DFT results

With LDA, we obtain for HfAu$_{2}$Zn (space group No. 225) a unit cell volume of 263.8 Å³ and a number of formula units Z of 4.
With PET-MAD-S 1.6 (machine-learned potential), we obtain for Ti$_{3}$NbAl$_{2}$N$_{2}$ (space group No. 156) a unit cell volume of 107.0 Å³ and a number of atoms in the cell of 8.
With revPBE, we obtain for GaInN2 (space group P3m1) a unit cell volume of 57.01 Å³ and a number of formula units Z of 1.
Calculations on Y$_{3}$Rh$_{6}$Si$_{5}$ (space group No. 59) with r2SCAN yield a unit cell volume of 469.8 Å³ and a number of formula units Z of 2.
With rev-vdW-DF2, we obtain for cubic nitrogen(IV) oxide (space group No. 204) a unit cell volume of 461.9 Å³, a number of atoms in the cell of 36 and a volume per atom of 12.83 Å³.
With PET-OMAD-S+D3(BJ) (machine-learned potential), we obtain for Au$_{2}$Se$_{2}$BrCl (space group No. 1) a unit cell volume of 146.6 Å³, a number of formula units Z of 1 and a volume per atom of 24.43 Å³.
With PBEsol, we obtain for W$_{2}$Ge (space group No. 162) a unit cell volume of 164.2 Å³, a number of formula units Z of 3 and a volume per atom of 18.24 Å³.
With LDA, we obtain for SnGeSe$_{2}$ (space group No. 166) a unit cell volume (hexagonal axes, 24 atoms) of 576.7 Å³.
With PBEsol, we obtain for KAg$_{2}$PTe$_{4}$ (space group No. 121) a unit cell volume (16 atoms) of 499.9 Å³ and a volume per atom of 31.25 Å³.
Calculations on bcc elemental iron with PBE yield a unit cell volume (2 atoms) of 22.80 Å³.
Calculations on AuCu2GaS4 (space group Ama2) with r2SCAN yield a unit cell volume of 611.2 Å³ and a number of formula units Z of 4.
Calculations on CoO (cobaltous oxide) (space group No. 194) with r²SCAN+U yield a unit cell volume of 38.96 Å³, a number of formula units Z of 2 and a volume per atom of 9.740 Å³.
With HSE06, we obtain for TiPdGe (space group P-6m2) a unit cell volume (Z = 1) of 45.64 Å³ and a volume per atom of 15.21 Å³.
Calculations on PdPtAuCu2 (space group Cm) with r2SCAN yield a unit cell volume (10 atoms) of 142.5 Å³ and a volume per atom of 14.25 Å³.
With PBEsol, we obtain for Sc$_{5}$RhAg$_{4}$ (space group No. 123) a unit cell volume (10 atoms) of 186.7 Å³ and a volume per atom of 18.67 Å³.
Calculations on BaSb$_{2}$O$_{6}$ (barium metaantimonate) (space group No. 162) with MACE-MPA-0 (machine-learned potential) yield a unit cell volume (9 atoms) of 148.0 Å³.